Simulation summary

Rb2MgZn2Si2H10 (P-1)
functional: r2SCAN meta-GGA
net magnetisation per formula unit: 0.00 Bohr magnetons

half-Heusler DyPdBi
functional: PBEsol+U+SOC
remark: not the ground state
net magnetic moment: 4.92 μB per formula unit

Mg2NiP2 (P21/m)
functional: r²SCAN+rVV10
total spin moment per formula unit: 0.00 μB

FeCo4Sn5 (P4/mmm)
functional: r²SCAN+rVV10
remark: another spin order may be lower
magnetic moment per formula unit: 4.70 μB